[r2SCAN+rVV10] Cs2Se3Ti in Cmcm: ΔE_f = -1.52 eV atom⁻¹
[r2SCAN+U] O5VW in P-1: ΔE_f = -2.29 eV atom⁻¹
[r2SCAN+rVV10] Br3Cl2Li2Na3 in I4/mmm: ΔE_f = -1.88 eV atom⁻¹
[r²SCAN] GeSi3TaTi in C2: ΔE_f = -0.43 eV atom⁻¹
[r²SCAN] Au3BaGe in P4/nmm: ΔE_f = -0.59 eV atom⁻¹
[r2SCAN+U] Cs2NaCeBr6 in Fm-3m: ΔE_f = -2.12 eV atom⁻¹
[r2SCAN+rVV10] SrGa2 in P6/mmm: ΔE_f = -0.60 eV atom⁻¹
[r²SCAN] C15 LaMg2 in Fd-3m: ΔE_f = -0.15 eV atom⁻¹
[r²SCAN] AlLiMoOs in F-43m: ΔE_f = -0.34 eV atom⁻¹
[r²SCAN] FeMn2Ti in F-43m: ΔE_f = -0.03 eV atom⁻¹
[LDA] Ga2SeSi in I-42d: ΔE_f = -0.24 eV atom⁻¹
[r²SCAN] Al3CuY in Pnma: ΔE_f = -0.46 eV atom⁻¹
[optB88-vdW] GeSe2Sn in Imma (remark: doubtful: it includes the strain energy of another functional's geometry): ΔE_f = -0.37 eV atom⁻¹
[LAK] Ag2CdS3SiTe in Cm: ΔE_f = -0.54 eV atom⁻¹
[r2SCAN+U+rVV10] Fe4(C2O4)(PO4)2·2H2O in P21/c: ΔE_f = -1.70 eV atom⁻¹
[r2SCAN+rVV10] Al2Br6DyP in P3: ΔE_f = -1.43 eV atom⁻¹
[r²SCAN] As2CTa2 in P-3m1: ΔE_f = -0.41 eV atom⁻¹
[PET-MAD-S 1.6+D3(BJ) (machine-learned potential)] Ga4In2S5Se in Cm: ΔE_f = -0.77 eV atom⁻¹
[LDA] C3NbRu2W3 in P3m1 (remark: doubtful: it includes the strain energy of another functional's geometry): ΔE_f = 0.08 eV atom⁻¹
[r²SCAN] Sc5Mo2 in C2/m: ΔE_f = 0.20 eV atom⁻¹
[r²SCAN] Sm3O3(PO4) in P21/c: ΔE_f = -3.37 eV atom⁻¹
[r²SCAN] Cu2AgIn3 in Cm: ΔE_f = -0.04 eV atom⁻¹
[r2SCAN+rVV10] Mg3Pd4Sb in R-3m: ΔE_f = -0.66 eV atom⁻¹
[r²SCAN] O5PaPbRb in C2/c: ΔE_f = -2.36 eV atom⁻¹